Simulation summary

Zr2Ti2CoIrSi4 (C222); HSE12s; density of states within about 0.2 eV of the Fermi energy: 0.387 states/eV per atom; near-E_F spin polarization: 18.45 %; largest local magnetic moment (spin contribution): 1.920 μ_B
24R-SiC, Vac_C defect, site 3a at 0 0 0.24; r2SCAN with HSE06 band edges; ZPL energy for hole capture by the +1 charge state: 1.49 eV; Franck–Condon shift for hole capture at charge +1: 0.53 eV; mean phonon energy ħω for hole capture at q = +1: 66 meV; lower limit of the Huang-Rhys parameter for hole capture at q = +1: 8.0; classical activation energy for non-radiative capture of a hole by the defect with charge +1: 0.43 eV; emission peak energy for radiative hole capture in charge state +1: 0.96 eV
NbPt (Pmma); r2SCAN (remark: without LO-TO splitting); top zone-centre optical mode: 204 cm⁻¹
BeCd3Te3S (Cm), on the lattice of BeZn3Te3S; PBEsol; lowest zone-center optical phonon frequency (negative if imaginary): 14.07 cm⁻¹
C12H10Cl2CsN2O4 (P-1); r2SCAN+rVV10; V_zz(Cs): 4.12 ×10²¹ V/m²; EFG asymmetry parameter η at the Cs site: 0.67; magnitude of C_Q(Cs): 0.341 MHz; highest ν_NQR(Cs): 0.070 MHz
Rb2Mg(H2P2O7)2·2H2O (P-1), hole transport; HSE06 with spin–orbit coupling (remark: The holes are so heavy that they may hop rather than move in bands, which the calculation assumes); maximum PF/τ at 300 K: 2.1 ×10¹⁰ W/(m K² s); maximum PF/τ at 600 K: 1.9 ×10¹⁰ W/(m K² s); maximum PF/τ at 900 K: 1.9 ×10¹⁰ W/(m K² s)
HgAu2Te2 (C2/m); r2SCAN+rVV10; E above hull: 69 meV per atom; cohesive energy: 2.70 eV/atom; crystal density: 9.76 g cm⁻³; SOC-corrected formation energy: -0.009 eV/atom
Ca2LaRuO6 (P-1); r2SCAN; G: 62.5 GPa; Young's modulus: 163 GPa; Poisson's ratio ν: 0.31; crystal density: 5.21 g cm⁻³; hydrostatic bulk modulus: 140 GPa; universal elastic anisotropy index: 0.35